Computed values

MnIn2F6 (space group #2) by r2SCAN+U -> percent change of axes for 1 percent of volume (a) 0.77, percent change of axes for 1 percent of volume (b) 0.10, percent change of axes for 1 percent of volume (c) 0.13
Sc3GeN (space group #127) by DFT-r2SCAN -> percent change of axes for 1 percent of volume (a) 0.32, percent change of axes for 1 percent of volume (c) 0.37
MgFe(CO3)2 (space group #2) by r2SCAN+U -> percent change of axes for 1 percent of volume (a) 0.21, percent change of axes for 1 percent of volume (b) 0.25, percent change of axes for 1 percent of volume (c) 0.46
CsLiCl2 (space group P4/nmm) by r2SCAN+rVV10 -> percent change of axes for 1 percent of volume (a) 0.29, percent change of axes for 1 percent of volume (c) 0.41
molybdenum sulfide selenide (MoSeS) (space group #164) by r2SCAN+rVV10 -> percent change of axes for 1 percent of volume (a) 0.08, percent change of axes for 1 percent of volume (c) 0.84
ordered W0.5Mo0.5O2 (space group #65) by r2SCAN+U -> percent change of axes for 1 percent of volume (a) 0.37, percent change of axes for 1 percent of volume (b) 0.45, percent change of axes for 1 percent of volume (c) 0.18
Hg2SnSe4 (space group #82) by r2SCAN+rVV10 -> percent change of axes for 1 percent of volume (a) 0.26, percent change of axes for 1 percent of volume (c) 0.47
HfP2S6 (space group #43) by r2SCAN+rVV10 -> percent change of axes for 1 percent of volume (a) 0.62, percent change of axes for 1 percent of volume (b) 0.24, percent change of axes for 1 percent of volume (c) 0.14
HP-LaPdSn by DFT-r2SCAN -> percent change of axes for 1 percent of volume (a) 0.38, percent change of axes for 1 percent of volume (c) 0.25
CdI2-type hafnium diselenide by r2SCAN+rVV10 -> percent change of axes for 1 percent of volume (a) 0.14, percent change of axes for 1 percent of volume (c) 0.71
L10 CoNi (space group #123) by DFT-r2SCAN -> percent change of axes for 1 percent of volume (a) 0.33, percent change of axes for 1 percent of volume (c) 0.35
LaZnTl (space group P63/mmc) by DFT-r2SCAN -> percent change of axes for 1 percent of volume (a) 0.21, percent change of axes for 1 percent of volume (c) 0.58
Bi3(TeO6)(BO3) (space group P63) by DFT-r2SCAN -> percent change of axes for 1 percent of volume (a) 0.30, percent change of axes for 1 percent of volume (c) 0.40
BaAu2Sn2 (space group #129) by DFT-r2SCAN -> percent change of axes for 1 percent of volume (a) 0.43, percent change of axes for 1 percent of volume (c) 0.14
Hg2CdTe2S (space group Cmc21) by r2SCAN+rVV10 -> percent change of axes for 1 percent of volume (a) 0.35, percent change of axes for 1 percent of volume (b) 0.36, percent change of axes for 1 percent of volume (c) 0.29
hcp aluminum (space group #194) by DFT-r2SCAN -> percent change of axes for 1 percent of volume (a) 0.33, percent change of axes for 1 percent of volume (c) 0.34
AgGa3As2Se2 (space group #115) by DFT-r2SCAN -> percent change of axes for 1 percent of volume (a) 0.35, percent change of axes for 1 percent of volume (c) 0.31
CaCu5-type LaCu5 (space group P6/mmm) by DFT-r2SCAN -> percent change of axes for 1 percent of volume (a) 0.37, percent change of axes for 1 percent of volume (c) 0.25
6H-Ba4Ta2O9 (space group #176) by DFT-r2SCAN -> percent change of axes for 1 percent of volume (a) 0.25, percent change of axes for 1 percent of volume (c) 0.50
rhodium diarsenide (RhAs2) (space group #14) by DFT-r2SCAN -> percent change of axes for 1 percent of volume (a) 0.33, percent change of axes for 1 percent of volume (b) 0.29, percent change of axes for 1 percent of volume (c) 0.30
enargite-type copper thiophosphate by DFT-r2SCAN -> percent change of axes for 1 percent of volume (a) 0.39, percent change of axes for 1 percent of volume (b) 0.34, percent change of axes for 1 percent of volume (c) 0.27
Ni2MnGa (space group I4/mmm) by DFT-r2SCAN -> percent change of axes for 1 percent of volume (a) 0.42, percent change of axes for 1 percent of volume (c) 0.17
lanthanum metaphosphate (LaP3O9) (space group #20) by DFT-r2SCAN -> percent change of axes for 1 percent of volume (a) 0.19, percent change of axes for 1 percent of volume (b) 0.31, percent change of axes for 1 percent of volume (c) 0.50
LaInTeO6 (space group #163) by DFT-r2SCAN -> percent change of axes for 1 percent of volume (a) 0.20, percent change of axes for 1 percent of volume (c) 0.61